{"formula": "amorphous Al51Mg29Y20 oxynitride with 11% N", "xc": "r²SCAN+rVV10", "remark": "a learned potential made the glass", "S_vib at room temperature [k_B per atom]": 1.89, "zero-point energy [meV atom⁻¹]": 80.2}